DFT results

According to r2SCAN, HLi2O4P (No. 31) has an energy above the convex hull of 35 meV per atom, an E_coh per atom of 4.77 eV/atom and a crystallographic density Dx of 2.32 g/cm³. At the r2SCAN+rVV10 level, C11H9F2N3O2 (No. 4) shows an energy above the convex hull of 339 meV per atom, an E_coh per atom of 5.00 eV/atom and a crystallographic density Dx of 1.62 g/cm³. According to r2SCAN+rVV10, Pb3Te2I2 (C2/m) has an energy above the convex hull of 27 meV per atom, an E_coh per atom of 3.03 eV/atom, a crystallographic density Dx of 6.94 g/cm³ and an E_form (SOC) of -0.479 eV/atom. According to r2SCAN, Al2O11Se4 (No. 7) has an energy above the convex hull of 0.0 meV per atom, an E_coh per atom of 4.38 eV/atom and a crystallographic density Dx of 4.00 g/cm³. According to r2SCAN+rVV10, BaBS3 (P1) has an energy above the convex hull of 55 meV per atom, an E_coh per atom of 4.84 eV/atom and a crystallographic density Dx of 3.24 g/cm³. At the r2SCAN level, Ca2O8Rh3 (No. 12) shows an energy above the convex hull of 17 meV per atom, an E_coh per atom of 5.00 eV/atom and a crystallographic density Dx of 5.22 g/cm³. At the r2SCAN level, LiO2Sm (No. 14) (remark: 4f levels left out) shows an energy above the convex hull of 0.0 meV per atom and a crystallographic density Dx of 6.66 g/cm³. When it is measured, the density is 6.64 g/cm³ (δ, powder, from unit cell). According to r2SCAN, CaF9Rb3Zn2 (No. 164) has an energy above the convex hull of 2 meV per atom, an E_coh per atom of 4.13 eV/atom and a crystallographic density Dx of 4.42 g/cm³. At the r2SCAN+U+rVV10 level, Br3FeH4N (No. 1) shows an energy above the convex hull of 5 meV per atom and a crystallographic density Dx of 3.52 g/cm³. At the r2SCAN+U level, F6NiRb2Sr (No. 225) shows an energy above the convex hull of 39 meV per atom and a crystallographic density Dx of 4.28 g/cm³. At the r2SCAN level, CuLa2S5Sc (No. 62) shows an energy above the convex hull of 0.0 meV per atom, an E_coh per atom of 5.49 eV/atom and a crystallographic density Dx of 4.74 g/cm³. At the r2SCAN+rVV10 level, rhombohedral perovskite Cl3CsGe shows an energy above the convex hull of 0.0 meV per atom, an E_coh per atom of 3.35 eV/atom and a crystallographic density Dx of 3.37 g/cm³. Experiment gives Cl3CsGe (hexagonal) a density of 3.15 g/cm³ (298 K). At the r2SCAN+U level, ordered PuBr0.5Cl2.5 (No. 6) shows an energy above the convex hull of 3 meV per atom and a crystallographic density Dx of 5.88 g/cm³. At the r2SCAN+rVV10 level, BrF2Hg2 (No. 2) shows an energy above the convex hull of 20 meV per atom, an E_coh per atom of 2.14 eV/atom, a crystallographic density Dx of 8.52 g/cm³ and an E_form (SOC) of -1.176 eV/atom. At the r2SCAN+rVV10 level, Br2HPu (No. 194) shows an energy above the convex hull of 0.0 meV per atom, an E_coh per atom of 3.80 eV/atom, a crystallographic density Dx of 7.18 g/cm³ and an E_form (SOC) of -1.531 eV/atom. At the r2SCAN+rVV10 level, BiPuRb2S4 (No. 10) shows an energy above the convex hull of 0.0 meV per atom, an E_coh per atom of 3.98 eV/atom, a crystallographic density Dx of 5.50 g/cm³ and an E_form (SOC) of -1.391 eV/atom.